compound; symmetry; functional; result
bismuth trisulfide; R-3c, rhombohedral; DFT (LDA); "cell volume (hexagonal axes) 803.2 Å³; number of atoms in the cell 30; volume per atom 26.77 Å³"
4H-tin(IV) sulfide; -; MACE-MPA-0+D3(BJ) (machine-learned potential); "unit cell volume 133.1 Å³; number of atoms in the cell 6"
B3AlP3As; Amm2, orthorhombic; MS0; "unit-cell volume (Z = 2) 229.7 Å³; volume per atom 14.36 Å³"
Ir3Os6Ta; R3m, rhombohedral; DFT (r2SCAN); conventional cell volume (hexagonal axes, 60 atoms) 861.6 Å³